CaBi4O9 in P2/c, holes by HSE06 + spin-orbit coupling => Seebeck coefficient at 300 K (doping 1e+18 per cm³) 638 μV/K, Seebeck coefficient at 300 K (doping 1e+19 per cm³) 441 μV/K, Seebeck coefficient at 300 K (doping 1e+20 per cm³) 253 μV/K, Seebeck coefficient at 300 K (doping 1e+21 per cm³) 96 μV/K
Sc2(CO3)3 in I213, electrons by HSE06 + spin-orbit coupling (remark: The electrons are so heavy that they may hop rather than move in bands, which the calculation assumes) => Seebeck coefficient at 300 K (doping 1e+18 per cm³) -785 μV/K, Seebeck coefficient at 300 K (doping 1e+19 per cm³) -587 μV/K, Seebeck coefficient at 300 K (doping 1e+20 per cm³) -389 μV/K, Seebeck coefficient at 300 K (doping 1e+21 per cm³) -192 μV/K
AuK₅As₂ in P6₃/mmc, electrons by r2SCAN + spin-orbit coupling (remark: The undoped crystal's own electrons and holes change the coefficient by 10 μV/K or more up to 10¹⁸ per cm³ at 900 K, and the second set's often at heavier doping and lower temperature too. Those values hang on the gap, and on giving electrons and holes the same relaxation time. r2SCAN usually makes a gap too narrow. HSE06 gives these bands a gap of 1.00 eV) => Seebeck coefficient at 300 K (doping 1e+18 per cm³) -334 μV/K, Seebeck coefficient at 300 K (doping 1e+19 per cm³) -151 μV/K
MoTeO₆ in R-3, holes by r2SCAN + spin-orbit coupling => Seebeck coefficient at 300 K (doping 1e+18 per cm³) 745 μV/K, Seebeck coefficient at 300 K (doping 1e+19 per cm³) 547 μV/K, Seebeck coefficient at 300 K (doping 1e+20 per cm³) 348 μV/K, Seebeck coefficient at 300 K (doping 1e+21 per cm³) 155 μV/K